SrCaGe [Pnma], (001) surface | band alignment in G0W0 (on r²SCAN's bands) (remark: about 0.4 eV more on a face of like energy) | G0W0 ionization potential of the most stable surface 2.98 eV | depth of the G0W0 quasiparticle conduction band edge below the vacuum level 1.97 eV